Simulation summary

PdPt2F9 in #5 was studied in DFT-r2SCAN, where its single-crystal elastic constant C11 equals 54.0 GPa, its single-crystal elastic constant C12 equals 5.4 GPa, its single-crystal elastic constant C13 equals 38.5 GPa, its single-crystal elastic constant C22 equals 24.2 GPa, its single-crystal elastic constant C23 equals 14.1 GPa and its single-crystal elastic constant C33 equals 77.4 GPa.
Within DFT (LDA), ScPS2Se2 in #5 is found to have a min. optical phonon freq. at Γ (imag. as negative) of 62.48 cm⁻¹.
a film of cubic TaN (100) on cubic BeS (100) was studied in r2SCAN+rVV10, where its shortest distance across the interface equals 1.61 Å and its interface dipole potential equals -0.914 eV.
AgTeO4 in #66 was studied in DFT-r2SCAN, where its mean Bader charge on silver atoms equals 1.09 e, its mean Bader charge on tellurium atoms equals 3.33 e and its mean Bader charge on oxygen atoms equals -1.11 e.
Conduction electrons in MgPTe3 in #12 was studied in r2SCAN + spin-orbit coupling (remark: The undoped crystal's own electrons and holes change the coefficient by 10 μV/K or more up to 10¹⁸ per cm³ at 900 K, and the second set's often at heavier doping and lower temperature too. Those values hang on the gap, and on giving electrons and holes the same relaxation time. r2SCAN usually makes a gap too narrow. HSE06 gives these bands a gap of 1.44 eV), where its Seebeck coefficient at 300 K and a carrier concentration of 1e+18 cm⁻³ equals -473 uV/K, its Seebeck coefficient at 300 K and a carrier concentration of 1e+19 cm⁻³ equals -280 uV/K, its Seebeck coefficient at 300 K and a carrier concentration of 1e+20 cm⁻³ equals -123 uV/K and its Seebeck coefficient at 300 K and a carrier concentration of 1e+21 cm⁻³ equals -42 uV/K.
Within r2SCAN with HSE06 band edges, As vacancy in YZnAsO in P4/nmm (remark: further charges may be stable) is found to have a (+/-) level relative to the valence band maximum of 1.10 eV, a (+/-) level's depth below the conduction band minimum of 0.69 eV, a (-/2-) level relative to the valence band maximum of 1.27 eV, a (-/2-) level's depth below the conduction band minimum of 0.52 eV, a (2-/3-) level relative to the valence band maximum of 1.40 eV and a (2-/3-) level's depth below the conduction band minimum of 0.39 eV.
Within DFT-HSE06, HfTi3CN in #38 is found to have a min. optical phonon freq. at Γ (imag. as negative) of 88.19 cm⁻¹.
Hole transport in AgNO3 in #161 was studied in HSE06 + spin-orbit coupling, where its Seebeck coefficient at 900 K and a carrier concentration of 1e+18 cm⁻³ equals 876 uV/K, its Seebeck coefficient at 900 K and a carrier concentration of 1e+19 cm⁻³ equals 678 uV/K, its Seebeck coefficient at 900 K and a carrier concentration of 1e+20 cm⁻³ equals 480 uV/K and its Seebeck coefficient at 900 K and a carrier concentration of 1e+21 cm⁻³ equals 281 uV/K.
Within MS0, HfAuIn in #216 ((001) biaxial strain, ε = +2%) is found to have a mean atomic volume of 22.1 Å^3/atom.
Sr2CaSnSe4 in P2/m was studied in r2SCAN+rVV10, where its convex hull distance ΔE_hull equals 43 meV atom⁻¹, its E_coh per atom equals 4.40 eV per atom, its crystallographic density Dx equals 4.72 g/cm^3 and its energy of formation including the spin-orbit interaction equals -1.850 eV per atom.
Within rVV10, Pd3TeS3Se2 in #156 (constrained to the Pt3TeS3Se2 lattice) is found to have a min. optical phonon freq. at Γ (imag. as negative) of 27.59 cm⁻¹.
Ti2SnTaO8 in Cmmm was studied in r2SCAN+U, where its tantalum electric field gradient (Vzz) equals 15.3 ×10²¹ V/m², its electric field gradient asymmetry η at the tantalum nucleus equals 0.15, its abs(CQ) for Ta equals 1171 MHz and its highest-frequency Ta NQR line equals 250 MHz.
Within r2SCAN+rVV10, C12H12Fe2O8S2 in #2 is found to have an O 2p orbital occupancy per atom of 4.4, a normalized first moment of the occupied O 2p projected density of states about the VBM of -5.69 eV, a S 3p orbital occupancy per atom of 4.2 and a normalized first moment of the occupied S 3p projected density of states about the VBM of -2.79 eV.
MnIr6Al5 in #65 was studied in DFT-r2SCAN, where its saturation magnetic polarisation Js equals 0.33 T and its electron spin polarisation at εF equals 37 %.
Within DFT-r2SCAN, CaPtSn in #62 is found to have a mean atomic volume of 22.4 Å^3/atom.
La3Pd3In2Sn in #38 was studied in DFT-r2SCAN, where its volume-specific absorption cross-section σ_abs/V of a small sphere in H₂O (400–700 nm) equals 17 μm²/μm³ and its volume-specific absorption cross-section σ_abs/V of a small sphere in H₂O (700–1350 nm) equals 5.0 μm²/μm³.
Au4MnSe4 in I-42m was studied in DFT-HSE06, where its calculated band-gap energy equals 0.00 eV.
Within DFT-r2SCAN, K2HfTiO5 in #36 is found to have an a-axis hole effective mass of 5.8 m0, a hole effective mass along c of 7.0 m0 and a hole eff. mass (b direction) of 28 m0.
Within DFT-HSE06, MgZn3Se2Te2 in #156 (P = 8 GPa) is found to have a calculated band-gap energy of 1.99 eV.
Within DFT-r2SCAN, YPd3AuB in #191 is found to have a volume-specific absorption cross-section σ_abs/V of a small sphere in H₂O (400–700 nm) of 21 μm²/μm³ and a volume-specific absorption cross-section σ_abs/V of a small sphere in H₂O (700–1350 nm) of 4.7 μm²/μm³.
Hf3CuC in #63 was studied in DFT-r2SCAN, where its Hf 5d orbital occupancy per atom equals 3.0, its Hf 5d-band center vs. EF (occupied states) equals -2.22 eV, its Cu 3d orbital occupancy per atom equals 9.6, its Cu 3d-band center vs. EF (occupied states) equals -3.63 eV, its C 2p orbital occupancy per atom equals 3.4 and its C 2p-band center vs. EF (occupied states) equals -3.33 eV.
Within DFT-PBEsol, InAl5P2As4 in #8 is found to have a formation energy of -0.42 eV per atom.
AgAu12Zn3 in #123 was studied in DFT-r2SCAN, where its N(EF) equals 0.30 per eV per atom.
Within DFT-r2SCAN, MgAuIn in #189 is found to have an interband part of Im ε(ω) at a photon energy of 3 eV of 12 and an interband part of Im ε(ω) at a photon energy of 5 eV of 2.9.
Within r2SCAN+rVV10, a film of rhombohedral BaTiO3 (11-20) on cubic SiGe (110) is found to have an ideal work of separation (W_sep) of 1.78 J/m^2, a shortest distance across the interface of 1.70 Å and an interface dipole potential of -1.40 eV.
Ru3CuAl4 in #10 was studied in DFT-r2SCAN, where its mean first-shell distance at the Ru site equals 2.691 Å.
Within DFT-r2SCAN, FeCo5 in #12 is found to have a N(EF) of 0.69 per eV per atom.
Within OFR2, InB4N5 in #44 is found to have a hole conductivity effective mass (directional harmonic mean) of 1.029 m0.
Within optPBE-vdW, Si5C2Ge3 in #160 (P = 2 GPa) is found to have a mean atomic volume of 16.8 Å^3/atom.
Y2CSe in #160 was studied in PET-OMat-S+D3(BJ) (machine-learned potential), where its C44 equals 53.78 GPa, its highest Γ-point phonon frequency of the simulation cell equals 453.8 cm⁻¹, its Voigt-Reuss-Hill Poisson ratio ν_VRH equals 0.238, its longitudinal sound velocity vl (polycrystalline) equals 5.667 km/s, its polycrystalline shear wave velocity equals 3.323 km/s and its Debye temperature ΘD from the average sound velocity equals 406.0 K.
Within DFT-r2SCAN, rhombohedral NaAsF6 in #148 is found to have an electron effective mass in the ab plane of 1.0 m0 and an effective mass of electrons along the crystallographic c axis of 0.92 m0.
CrPdAu6 in #123 was studied in DFT-r2SCAN, where its density of states at the Fermi energy including spin-orbit interaction equals 0.35 per eV per atom.